DFT results

r²SCAN predicts that a (331̄)-oriented surface of zinc beryllium selenide (ZnBe₂Se₃) (space group Cc, monoclinic) (ZnBe₂Se₂-terminated, with Se beneath, from the bulk band edges) has a surface electron affinity of 2.96 eV.
r2SCAN with HSE06 band edges gives Co on Nd's site in NdBi2O4I (space group P4/mmm) (remark: further charges may be stable) a zero phonon line (electron capture at charge 0) of 1.26 eV, a relaxation energy (electron capture at charge 0) of 0.70 eV, a mean phonon energy (electron capture at charge 0) of 48 meV, a lower bound on the Huang Rhys factor (electron capture at charge 0) of 14.6, a classical barrier to nonradiative capture (electron capture at charge 0) of 0.11 eV and an emission peak if radiative (electron capture at charge 0) of 0.56 eV.
r2SCAN shifted to the HSE06 gap predicts that calcium titanium oxide (Ca₂Ti₃O₈) (space group C2/m, monoclinic) has a refractive index at long wavelengths of 2.07, an electronic permittivity of 4.27, a refractive index at 589 nm of 2.12, a birefringence at long wavelengths of 0.123, a birefringence at 589 nm of 0.140 and a Abbe number of 26.
r²SCAN gives copper iridium oxide (CuIr₂O₅) (space group Cmmm, orthorhombic) a volume of 11.5 Å³ per atom.
HSE06 + SOC gives p-type carriers in scandium carbodiimide (space group C2/m, monoclinic) a Seebeck coefficient at 300 K (doping 1e+18 per cm³) of 590 μV/K, a Seebeck coefficient at 300 K (doping 1e+19 per cm³) of 392 μV/K, a Seebeck coefficient at 300 K (doping 1e+20 per cm³) of 201 μV/K and a Seebeck coefficient at 300 K (doping 1e+21 per cm³) of 48 μV/K.
r²SCAN predicts that vanadium ruthenium silicide (V₂Ru₃Si) (space group Cmmm, orthorhombic) has a magnetisation of 0.25 T and a spin polarisation at Fermi level of 59 %.
r²SCAN predicts that intermetallic La₂Rh₃Sn (space group R3̄m, rhombohedral) has a plasma frequency of 4.24 eV, a rms Fermi velocity of 5.35 ×10⁵ m/s, a resistivity times mean free path of 15.0 ×10⁻¹⁶ Ω m², a lowest plasma frequency of 3.83 eV, a highest plasma frequency of 4.96 eV and a resistivity times mean free path along best axis of 11.7 ×10⁻¹⁶ Ω m².
r2SCAN+U predicts that Mg3VO4 (space group Pm-3m) has a field gradient Vzz (Mg) of -0.066 ×10²¹ V/m², a field gradient's asymmetry (Mg) of 0.00, a quadrupole coupling size (Mg) of 0.317 MHz, a highest NQR line (Mg) of 0.095 MHz and a field gradient Vzz (V) of 0.00 ×10²¹ V/m².
r2SCAN+rVV10 predicts that C₉H₁₂N₂O (space group P2₁, monoclinic) has an electron mass (along c) of 1.8 m_e and an electron mass (along b) of 2.7 m_e.
r2SCAN+rVV10 gives rubidium gallium chloride (RbGaCl₃) (space group P2₁/c, monoclinic) a nearest neighbours (Ga–Cl) of 2.22 Å and a nearest neighbours (Rb–Cl) of 3.27 Å.
r2SCAN+U gives RhNiBO₅ (space group P1̄, triclinic) an elastic constant (C24) of 38.5 GPa, an elastic constant (C25) of 12.7 GPa, an elastic constant (C26) of -27.7 GPa, an elastic constant (C34) of -7.2 GPa, an elastic constant (C35) of 0.5 GPa and an elastic constant (C36) of -14.2 GPa.
r2SCAN + SOC gives n-type carriers in Mg₂Ag₂TeO₆ (space group C2/m, monoclinic) a Seebeck coefficient at 900 K (doping 1e+18 per cm³) of -559 μV/K, a Seebeck coefficient at 900 K (doping 1e+19 per cm³) of -362 μV/K and a Seebeck coefficient at 900 K (doping 1e+20 per cm³) of -176 μV/K.
r2SCAN+rVV10 gives RbAgTiBr6 (space group P312) a nearest neighbours (Ti–Br) of 2.52 Å, a nearest neighbours (Ag–Br) of 2.83 Å and a nearest neighbours (Rb–Br) of 3.35 Å.
r²SCAN gives cesium sodium yttrium chloride (CsNa₂YCl₆) (space group R3, rhombohedral) a volume of 29.6 Å³ per atom.
r2SCAN + SOC gives holes in SrSi2 (space group P4332) (remark: The undoped crystal's own electrons and holes change the coefficient by 10 μV/K or more up to 10²⁰ per cm³ at 300 K, up to 10²⁰ at 600 K and up to 10²⁰ at 900 K, and the second set's often at heavier doping and lower temperature too. Those values hang on the overlap, and on giving electrons and holes the same relaxation time. r2SCAN can close a real gap. HSE06 gives these bands a gap of 0.05 eV) a Seebeck coefficient at 600 K (doping 1e+18 per cm³) of 62 μV/K, a Seebeck coefficient at 600 K (doping 1e+19 per cm³) of 64 μV/K, a Seebeck coefficient at 600 K (doping 1e+20 per cm³) of 78 μV/K and a Seebeck coefficient at 600 K (doping 1e+21 per cm³) of 52 μV/K.
r²SCAN gives intermetallic YSc₄Ni₅ (space group P4/mmm, tetragonal) a bulk modulus of 110 GPa.
r²SCAN predicts that intermetallic Sc₆IrPd₅ (space group Cmmm, orthorhombic) has an interband ε2 (0.5 eV) of 48, an interband ε2 (0.75 eV) of 24, an interband ε2 (1 eV) of 20, an interband ε2 (1.25 eV) of 11, an interband ε2 (1.5 eV) of 7.9 and an interband ε2 (2 eV) of 6.2.
r²SCAN predicts that intermetallic Sc₂CuGa (space group Fm3̄m, cubic) has an electrons per atom (filled shells, Sc 3d) of 1.9, a band centre from the Fermi level (filled shells, Sc 3d) of -1.94 eV, an electrons per atom (filled shells, Cu 3d) of 9.7, a band centre from the Fermi level (filled shells, Cu 3d) of -3.23 eV, an electrons per atom (filled shells, Ga 4s) of 1.3 and a band centre from the Fermi level (filled shells, Ga 4s) of -6.67 eV.
r²SCAN gives Cs2KIn2I5 (space group C2/m) a longitudinal speed of sound in a polycrystal of 2.080 km/s, a transverse speed of sound in a polycrystal of 1.084 km/s and an elastic Debye temperature of 98.55 K.
r2SCAN with HSE06 band edges predicts that the N_O defect in ordered Mg₀.₇₅Zn₀.₂₅O (space group Cmmm, orthorhombic) (site 4h at 0.25 0 0.5) has a transition level above valence band (+1/0) of 1.42 eV, a transition level below conduction band (+1/0) of 3.87 eV, a transition level above valence band (0/-1) of 2.20 eV and a transition level below conduction band (0/-1) of 3.09 eV.
r2SCAN+rVV10 gives AsOF (space group Cc, monoclinic) an elastic constant (C46) of 0.1 GPa.
r²SCAN gives Hf₈C₂N₃ (space group C2/m, monoclinic) a mean interband ε2 from 800 to 2500 nm of 28.
r²SCAN predicts that intermetallic MnNi₇ (110) (space group Fm3̄m, cubic) has a work function of 4.45 eV.
rev-vdW-DF2 gives CaB₂F₈ (space group P3̄m1, trigonal) (+1.6% biaxial strain in the (0001) plane, other dimensions held) an energy relative to the unstrained cell of 0.833 meV/atom and a mean in-plane stress, positive in tension of 1.535 GPa.